Simulation summary

Q: What does DFT (r2SCAN) give for AgMo (Cmme)?
A: The cell volume V (Z = 4) is 132.1 Å³.

Task: estimate the MS2 result for TiWMn4 (F-43m).
Answer: volume of the unit cell 288.9 Å³ and number of atoms in the cell 24

Q: What does rVV10 give for C2H5F6N2As (P2_1/c)?
A: The unit-cell volume (64 atoms) is 663.8 Å³.

Task: estimate the rev-vdW-DF2 result for CaPbMoO5 (Imm2).
Answer: cell volume (Z = 2) 285.7 Å³

Q: What does r2SCAN+D4 give for SbTe2Se6 (C2/m)?
A: The cell volume is 496.1 Å³, the number of atoms in the cell is 18 and the volume per atom is 27.56 Å³.

Task: estimate the SevenNet-l3i5 (machine-learned potential) result for MoFe (R-3m) (remark: not the ground state).
Answer: conventional cell volume (hexagonal axes) 82.20 Å³, number of formula units Z 3 and volume per atom 13.70 Å³

Task: estimate the hybrid DFT (HSE06) result for Sc5Ga3N8 (Pmmm).
Answer: unit cell volume (16 atoms) 170.6 Å³

Q: What does DFT (r2SCAN) give for Zr15ReO32 (P1)?
A: The unit cell volume is 541.0 Å³ and the number of formula units Z is 1.

Q: What does MACE-MPA-0 (machine-learned potential) give for beta-W?
A: The cell volume (8 atoms) is 129.3 Å³.

Task: estimate the MACE-MPA-0 (machine-learned potential) result for Ga4AlAs5 (Imm2).
Answer: cell volume (20 atoms) 471.6 Å³

Task: estimate the DFT (r2SCAN) result for UVC2 (Pnma).
Answer: unit-cell volume 190.2 Å³, number of formula units Z 4 and volume per atom 11.89 Å³

Q: What does DFT (r2SCAN) give for Sr5Ag2O8 (I4/mmm)?
A: The volume of the unit cell is 449.4 Å³ and the number of atoms in the cell is 30.

Task: estimate the RPBE result for MgCrO4 (I41/amd).
Answer: cell volume 293.2 Å³ and number of atoms in the cell 24

Q: What does hybrid DFT (HSE06) give for Zn2InP2 (I4/mmm)?
A: The volume of the unit cell (Z = 2) is 199.0 Å³.

Task: estimate the PET-OMat-S (machine-learned potential) result for ZrTiGe2 (Pmn21).
Answer: conventional cell volume 141.4 Å³ and number of atoms in the cell 8

Task: estimate the DFT (PBE) result for bcc Fe (Im-3m).
Answer: cell volume V 22.92 Å³ and number of atoms in the cell 2

Task: estimate the r2SCAN+rVV10 result for Sc6Pt8F3 (Pm-3m).
Answer: volume of the conventional unit cell (Z = 1) 730.8 Å³

Task: estimate the r2SCAN+rVV10 result for LuBr2F (P6_3/mmc).
Answer: cell volume (8 atoms) 182.7 Å³

Task: estimate the r2SCAN+rVV10 result for Ti2CoPd (Cmmm).
Answer: conventional cell volume (8 atoms) 111.5 Å³

Task: estimate the DFT (r2SCAN) result for Sr2MgAlN3 (P1).
Answer: unit cell volume 217.3 Å³ and number of atoms in the cell 14

Q: What does MACE-MPA-0 (machine-learned potential) give for TiP4 (C2/c)?
A: The conventional cell volume is 347.5 Å³, the number of formula units Z is 4 and the volume per atom is 17.38 Å³.

Q: What does PET-OMat-S (machine-learned potential) give for LaTa2Ru3 (P4/mmm)?
A: The cell volume (6 atoms) is 109.2 Å³.

Task: estimate the DFT (PBEsol) result for MoPt (P4/mmm).
Answer: volume of the unit cell 29.79 Å³ and number of formula units Z 1

Q: What does DFT (r2SCAN) give for In2Ga5P6Sb (R3m)?
A: The cell volume (hexagonal axes, Z = 3) is 963.4 Å³.

Q: What does HSE12+SOC give for CdHg3SeS2Te (Cm)?
A: The unit cell volume is 455.9 Å³ and the number of formula units Z is 2.

Task: estimate the DFT (LDA) result for Ag2As2S3TeSe2 (Cm).
Answer: unit cell volume (20 atoms) 442.3 Å³

Q: What does DFT (r2SCAN) give for YCuAl3 (I4mm)?
A: The unit cell volume (10 atoms) is 180.4 Å³.

Task: estimate the rVV10 result for GaB3N2P2 (Pmm2).
Answer: volume of the unit cell (Z = 1) 112.4 Å³

Q: What does hybrid DFT (HSE06) give for K2RhInH6 (Fm-3m)?
A: The conventional cell volume (40 atoms) is 550.8 Å³.

Q: What does mBEEF give for Zr3IrCoNiAl3 (P-6)?
A: The unit cell volume (Z = 1) is 143.8 Å³.

Q: What does DFT (PBE) give for Ni2GeSi (P2_1/m)?
A: The unit cell volume is 103.9 Å³ and the number of formula units Z is 2.

Task: estimate the rigid-ion Morse (force field) result for CaZnO2 (P4/mmm).
Answer: volume of the unit cell (Z = 1) 47.34 Å³